DFT results

r2SCAN+D4 gives ZrTe2 (P-3c1) a total magnetic moment of 0.00 μB per formula unit. r2SCAN+D4 gives rhombohedral AgSb2Te4 (R-3m, #166) a total magnetic moment of 0.00 μB per formula unit. r2SCAN+rVV10 predicts that D022 tantalum trialuminide has a total magnetic moment of 0.00 μB per formula unit. PBE0 predicts that C14 Mn2Ta (remark: in its own antiferromagnetic order) has a total magnetic moment of 0.00 μB per formula unit. r2SCAN0 predicts that Sc8MoSi7O28 (Cm) (remark: the magnetic order is undecided) has a total magnetic moment of 2.00 μB per formula unit. r2SCAN+rVV10 predicts that Ba2CdAs2 (Ibam) has a total magnetic moment of 0.00 μB per formula unit. HSEsol predicts that monoclinic CuAg16Ca7Te16 (Cm, #8) has a total magnetic moment of 0.00 μB per formula unit. r2SCAN+rVV10 gives Pt7Te (I4/mmm) a total magnetic moment of 0.00 μB per formula unit. r²SCAN gives tetragonal SnAg2Sc (P4/mmm, #123) a total magnetic moment of 0.00 μB per formula unit. r2SCANh predicts that NbO(AsO4) (P4/n) has a total magnetic moment of 0.00 μB per formula unit. r2SCAN+rVV10 gives monoclinic Ag2SiS3 (Cc, #9) a total magnetic moment of 0.00 μB per formula unit. r2SCAN+rVV10 predicts that orthorhombic MgLu2Se4 (Imma, #74) has a total magnetic moment of 0.00 μB per formula unit. r2SCAN+rVV10 gives trigonal CrCu4Se5 (P-3m1, #164) (remark: the magnetic order is undecided) a total magnetic moment of 2.80 μB per formula unit. PBE+U gives orthorhombic MnAsO4F (Pnma, #62) (remark: another spin order may be lower) a total magnetic moment of 3.00 μB per formula unit. r2SCAN+rVV10 predicts that tetragonal Bi2OSe2 (P4/nmm, #129) has a total magnetic moment of 0.00 μB per formula unit. r²SCAN gives hexagonal W3NaC2N2 (P6_3/mmc, #194) a total magnetic moment of 0.00 μB per formula unit. r²SCAN predicts that marcasite-type sodium superoxide has a total magnetic moment of 0.00 μB per formula unit. r²SCAN gives orthorhombic Ga3Ti13B20 (Pmmm, #47) a total magnetic moment of 0.00 μB per formula unit. HSE gives cubic NiMg3O4 (Pm-3m, #221) a total magnetic moment of 0.00 μB per formula unit. r²SCAN predicts that Ti4MnBi2 (I4/mcm) has a total magnetic moment of 0.97 μB per formula unit. r2SCAN+rVV10 gives orthorhombic Nb2TaSe5 (Cmcm, #63) a total magnetic moment of 0.00 μB per formula unit. GGA-PBE gives orthorhombic AlTi2Sc (Cmcm, #63) a total magnetic moment of 0.7 μB per formula unit. r²SCAN gives rhombohedral holmium sesquisulfide (R-3, #148) (remark: 4f moments left out) a total magnetic moment of 0.00 μB per formula unit. HSE gives rhombohedral CrTi4C2N3 (R3m, #160) (remark: another spin order may be lower) a total magnetic moment of 2.40 μB per formula unit. r2SCAN0 predicts that rhombohedral strontium hafnate (R-3c, #167) has a total magnetic moment of 0.00 μB per formula unit. r²SCAN gives Y3ZrTiSn3 (P-6c2) a total magnetic moment of 2.71 μB per formula unit. r2SCAN+rVV10 predicts that monoclinic HgAgOBr (P2_1/c, #14) has a total magnetic moment of 0.00 μB per formula unit. GGA-PBEsol gives monoclinic CrTaHfN3 (C2/m, #12) (remark: another spin order may be lower) a total magnetic moment of 1.91 μB per formula unit. BLYP predicts that hexagonal chromium(II) selenide (P6_3/mmc, #194) has a total magnetic moment of 0.02 μB per formula unit. r²SCAN gives tetragonal FeCu2SiSe4 (I-42m, #121) a total magnetic moment of 0.00 μB per formula unit. r²SCAN predicts that monoclinic W2Ba3O9 (Cm, #8) has a total magnetic moment of 0.00 μB per formula unit. HSE gives monoclinic Ga4Ir2Mn (C2/m, #12) (remark: another spin order may be lower) a total magnetic moment of 3.59 μB per formula unit.